Computed values

Q: What does r2SCAN meta-GGA give for Hf$_2$GeSi$_3$ [No. 119]?
A: The conventional cell volume is 397.9 Å³ and the number of formula units Z is 4.

Q: What does DFT (PBEsol) give for ordered PbHf$_{0.5}$Zr$_{0.5}$O$_3$ [No. 25]?
A: The conventional cell volume is 142.8 Å³ and the number of atoms in the cell is 10.

Task: estimate the DFT (PBEsol) result for TaNbO$_5$ [No. 31].
Answer: conventional cell volume 193.7 Å³ and number of formula units Z 2

Q: What does DFT-LDA give for TlSb$_2$ [No. 191]?
A: The conventional cell volume (Z = 1) is 82.40 Å³.

Task: estimate the DFT-LDA result for Ba4ZrPb3O12 [Im-3m].
Answer: conventional cell volume (40 atoms) 602.3 Å³

Task: estimate the SevenNet-0 (machine-learned potential) result for ordered Hf$_{0.5}$Ti$_{0.5}$Si [No. 11].
Answer: conventional cell volume (8 atoms) 129.3 Å³

Q: What does r2SCAN meta-GGA give for V$_8$WGe [No. 12]?
A: The conventional cell volume is 544.8 Å³ and the number of atoms in the cell is 40.

Task: estimate the DFT (PBEsol) result for cubic strontium fluoride.
Answer: conventional cell volume 190.9 Å³, number of atoms in the cell 12 and volume per atom 15.91 Å³

Task: estimate the mBEEF result for ZrPt$_6$Si$_4$ [No. 187].
Answer: conventional cell volume 162.6 Å³, number of atoms in the cell 11 and volume per atom 14.79 Å³

Q: What does r2SCAN meta-GGA give for ReFeSi [No. 63]?
A: The conventional cell volume is 283.7 Å³ and the number of atoms in the cell is 24.

Task: estimate the r2SCAN+rVV10 result for CaNb$_2$Ir$_2$ [No. 139].
Answer: conventional cell volume (Z = 2) 204.2 Å³

Task: estimate the HSE06 hybrid DFT result for Ta$_2$CoRu$_5$ [No. 139].
Answer: conventional cell volume (Z = 2) 222.6 Å³ and volume per atom 13.91 Å³